Calculations on tetragonal YAgGa6 (P4/mmm) with r²SCAN yield an electrons per atom (filled shells, Ga 4p) of 2.2 and a band centre from the Fermi level (filled shells, Ga 4p) of -3.95 eV. With HSE06, we obtain for a monoclinic RbMnP2O7(0 0 1) slab (P21/c) (top layer a half-occupied layer of O, then O, Rb, P, PO, O, Mn2O6, O, PO, P, Rb, O and 2 O, from the bulk band edges) a surface electron affinity of 5.0 eV. Calculations on VFe4 (I4/mmm) with PBEsol (remark: doubtful) yield a lowest optical phonon at the zone centre (negative if imaginary) of 159.0 cm⁻¹. With SevenNet-l3i5 (machine-learned potential), we obtain for a neutral Ga vacancy (site 1 of 2) in Ba2Ga3Si (Fmmm) (24-atom cell, from the pure elements) a formation energy of 1.2 eV.